Computed values

MgZn2-type Os2Zr / r²SCAN / conventional cell volume (12 atoms) 200.8 Å³
zinc-blende cadmium(II) sulfide (space group F-43m, #216) / PBE+D3 / unit cell volume 202.6 Å³ / number of formula units Z 4 / volume per atom 25.32 Å³
orthorhombic Ni2Co4Nb5Ti (space group Imm2, #44) / PBEsol / cell volume 324.7 Å³ / number of atoms in the cell 24 / volume per atom 13.53 Å³
trigonal TaTiLuO6 (space group P3, #143) / HSE06 / unit cell volume 109.1 Å³ / number of atoms in the cell 9